| Formula | Symmetry | System | Functional | Remark | Result |
|---|---|---|---|---|---|
| BaY₂Zn₃ | P4/mmm | - | DFT (r2SCAN) | - | wavelength (dip in reflectance) 410 nm; reflectance (dip in reflectance) 45 % |
| CaZnO₂ | Pna2₁ | at 300 K | DFT (r2SCAN) | - | cubic forces at classical thermal displacements percent of harmonic 22; four phonon percent of heat carrying phonons scattering 10; tunnelling percent of conductivity 7 |
| ordered MgSe₀.₇₅S₀.₂₅ | Pmn2₁ | - | r2SCAN and r2SCAN+rVV10 | signs depend on the cell's orientation | Pockels coefficient (r33) -1.29 pm/V; Pockels coefficient (r13) 0.21 pm/V; Pockels coefficient (r23) 0.20 pm/V; Pockels coefficient (r42) 0.14 pm/V; Pockels coefficient (r51) 0.14 pm/V |
| FeSbSe | P21/c | Cl on Se's site, in the growth that favours it most | r2SCAN with HSE06 band edges | - | formation energy with Fermi level in mid gap 1.26 eV |
| C10H7Cl2NO3S | P-1 | - | rVV10 | - | volume 12 Å³ per atom |
| Ca₃Cu₇Ge₄ | Imm2 | - | DFT (r2SCAN) | - | volume 17 Å³ per atom |
| amorphous Hf90La5Ta5 oxide | - | - | r2SCAN+rVV10 | a learned potential made the glass | electronic dielectric constant 4.31; static dielectric constant 19.4 |
| CeIr₂B₂C | I4/mmm | - | DFT (r2SCAN) | - | permittivity at 633 nm (ε1) 1.9; permittivity at 633 nm (ε2) 22 |
| magnesium carbodiimide (MgCN₂) | R3̄m | vanadium substitutional on magnesium, in the growth that favours it most | r2SCAN with HSE06 band edges | - | formation energy with Fermi level at valence band top (charge 0) 2.35 eV; formation energy with Fermi level at valence band top (charge -1) 7.69 eV; formation energy with Fermi level at valence band top (charge -2) 11.79 eV |
| Ti₅AlSb₂ | I4/mcm | - | DFT (r2SCAN) | - | rms displacement along one axis at 0 K (Ti) 0.044 Å; rms displacement along one axis at 0 K (Al) 0.048 Å; rms displacement along one axis at 0 K (Sb) 0.035 Å |
| TmB₃O₆ | Ibam | - | DFT (r2SCAN) | 4f levels left out | calculated band gap 5.8 eV |
| HfZr2SiC4 | P3m1 | - | DFT-PBEsol | doubtful | static permittivity 22 |